Computed values

When monoclinic Fe3Lu4O12 in C2/m is calculated with DFT (r2SCAN), the largest local moment is 3.96 μB, the J_s is 0.00 T and the ferromagnetic stabilization energy relative to the lowest competing magnetic order is -15 meV per magnetic atom.
We ran DFT (r2SCAN) on triclinic Rb3Fe4P4O16 in P1 (remark: the magnetic order is undecided) and found that its largest local moment is 3.54 μB, its J_s is 0.01 T, its Fermi-level spin polarization magnitude is 6 % and its ferromagnetic stabilization energy relative to the lowest competing magnetic order is 0.0 meV per magnetic atom.
When MnGa2Cl8 in C2/m is calculated with r2SCAN+U+rVV10, the largest local moment is 4.50 μB, the J_s is 0.00 T and the ferromagnetic stabilization energy relative to the lowest competing magnetic order is -1 meV per magnetic atom.
We ran DFT (r2SCAN) on rhombohedral Pt2Ce3 in R-3 and found that its largest local moment is 1.05 μB, its J_s is 0.33 T, its Fermi-level spin polarization magnitude is 29 % and its ferromagnetic stabilization energy relative to the lowest competing magnetic order is 4 meV per magnetic atom.